Simulation summary

orthorhombic CdNaSb (1 0 1) surface in Pnma, NaSb-terminated, with Na beneath, from the bulk band edges
functional: r2SCAN+rVV10
surface EA: 3.22 eV

orthorhombic LiKBr2 (0 1 0) surface in Cmcm, thickness t = 7.2 Å
functional: mBEEF
surface EA: 2.49 eV

VCa2O4, (010) surface slab, ~14 Å thick, indexed on the ordered crystal's axes
functional: DFT (PBEsol)
EA: 2.01 eV

hexagonal HoHSe (11-22) surface in P-6m2, HoHSe-terminated, with HoHSe beneath, from the bulk band edges
functional: r2SCAN meta-GGA
remark: 4f levels left out
surface EA: 2.29 eV